formula & symmetry & system & functional & remark & result \\
\hline
Y3GaS6 & Cmc21 & Pr on Y's site, site 4a at 0 0.1 0, in the growth that favours it most & r²SCAN with HSE06 band edges & - & formation energy with Fermi level at valence band top (charge 0) 0.13 eV \\
SeI3 & C2/m, monoclinic & - & r²SCAN+rVV10 & - & cohesive energy 1.77 eV/atom; density 4.73 g/cm³; formation energy with spin-orbit coupling -0.006 eV/atom \\
NiSnIn & Imma, orthorhombic & - & AM05 & - & density of states within about 0.2 eV of the Fermi level 0.476 states/eV per atom \\
Zr3Ni2AuAl3 & P-62m, hexagonal & - & r2SCAN & - & states at Fermi level with spin-orbit coupling 0.49 per eV per atom \\
antimony triazide (Sb(N3)3) & R-3, rhombohedral & - & r²SCAN+rVV10 & - & magnetic moment 0.0 μB per atom \\
TaC(100) [Fm-3m] on BaH2(011) [Pnma] & - & - & r²SCAN+rVV10 & this method failed a lab check: work of separation & work of separation 1.37 J/m² \\
HgZn2Se3 & Cc & N on Se's site, site 4a at 0.14 0.26 0.87, in the growth that favours it most & r²SCAN+rVV10 with HSE06 band edges & - & formation energy with Fermi level at valence band top (charge +1) 4.50 eV; formation energy with Fermi level at valence band top (charge 0) 3.83 eV; formation energy with Fermi level at valence band top (charge -1) 3.86 eV \\
MgAl2C2(0001) [P-3m1] on ZnCr2O4(111) [Fd-3m] & - & - & r²SCAN+rVV10 & - & work of separation 1.05 J/m²; shortest distance across 1.80 Å; interface dipole -1.18 eV \\